Calculated properties

| Compound | Symmetry | Method | Result |
|---|---|---|---|
| LiSr2Al(CN2)4 | I-42m | r2SCANh | theoretical least direct gap 4.85 eV; density 2.88 g/cm³ |
| Nb3AlB4 | Pmmm | r2SCAN | shear modulus 132 GPa; Young's modulus 334 GPa; Poisson ratio 0.26; density 6.59 g/cm³; hydrostatic bulk modulus 233 GPa |